At the HSE06 level, the (001) ZnInAlTe$_{3}$Se surface (space group P1) (terminated by a half layer of In, with 2 Te beneath, from the bulk band edges) shows a surface electron affinity of 3.26 eV. According to r2SCAN, the (100) surface of BiInO3 (space group Pna21) (ending in O over O and Bi, from the bulk band edges) has a surface electron affinity of 2.92 eV. At the HSE06 level, the (110) silicon diselenide surface (space group P2$_{1}$/c) (Se-terminated, with Se and SiSe$_{2}$ beneath, from the bulk band edges) shows a surface electron affinity of 3.51 eV. At the HLE17 level, a sheet of ZrSeHI (two layers, turned 180°, Se over H) (remark: doubtful) shows an electron affinity of 4.00 eV. At the r2SCAN+rVV10 level, the (102) surface of LaAsTe (space group Pnma) (ending in half a plane of As over As, from the bulk band edges) shows a surface electron affinity of 4.85 eV. At the rev-vdW-DF2 level, the (110) surface of Sr2GeN2 (space group Cmce) (4.8 Å film) shows a surface electron affinity of 1.97 eV. At the HSE06 level, the (010) Cu$_{2}$HgSiS$_{4}$ surface (space group Pmn2$_{1}$) (terminated by 2 S, with 2 Cu beneath, from the bulk band edges) shows a surface electron affinity of 4.21 eV. At the r2SCAN level, the (10$\bar{1}$0) SrRu$_{2}$O$_{6}$ surface (space group P6$_{3}$/mcm) (terminated by a half layer of SrO$_{2}$, with Ru beneath, from the bulk band edges) shows a surface electron affinity of 4.91 eV. At the r2SCAN level, the (001) BaPr$_{2}$MnS$_{5}$ surface (space group I4/mcm) (terminated by a half layer of BaMn, with 2 S beneath, from the bulk band edges) (remark: 4f levels left out) shows a surface electron affinity of 2.17 eV. According to r2SCAN, the (010) triclinic La$_{2}$W$_{2}$O$_{9}$ surface (terminated by 2 O, with La beneath, from the bulk band edges) has a surface electron affinity of 3.38 eV. According to r2SCAN, the (0001) surface of La3ZnAlS7 (space group P63) (ending in Al over 3 S (out of 4 S) and Zn, from the bulk band edges) has a surface electron affinity of 3.57 eV. At the r2SCAN level, the (100) Na$_{2}$ZnPH surface (space group P2$_{1}$/m) (17.9 Å thick) shows a surface electron affinity of 0.80 eV. According to r2SCAN, the (100) silver monofluorophosphate surface (space group C2/c) (terminated by O (out of OF), with P, O, F (out of OF) and Ag beneath, from the bulk band edges) has a surface electron affinity of 5.92 eV. At the r2SCAN+D4 level, a 2D sheet of ordered In$_{0.75}$Ga$_{0.25}$Se$_{0.75}$S$_{0.25}$ (space group Pmc2$_{1}$) (2 layers thick) (remark: doubtful) shows a surface electron affinity of 4.45 eV. At the HSE06 level, the (001) surface of BaNdInO4 (space group P21/c) (ending in O over In, from the bulk band edges) (remark: 4f levels left out) shows a surface electron affinity of 1.77 eV. According to r2SCAN+rVV10, the (100) BaAgTeF surface (space group P4/nmm) (BaAgTeF-terminated, with BaAgTeF beneath, from the bulk band edges) has a surface electron affinity of 1.82 eV.